Simulation summary

Fe4Nb5Si4 [I4/m], neutral niobium-on-silicon antisite, 26-atom cell | DFT (r2SCAN) | near-Fermi-level density of states (DOS, window half-width ≈ 0.4 eV) 0.706 states/eV per atom
PtTi2 [I4/mmm] | DFT-PBEsol | near-Fermi-level density of states (DOS, window half-width ≈ 0.4 eV) 0.730 states/eV per atom | G_Hill 79.71 GPa | E_VRH 207.9 GPa | elastic constant C11 260.9 GPa | elastic constant C12 144.0 GPa | elastic constant C13 136.7 GPa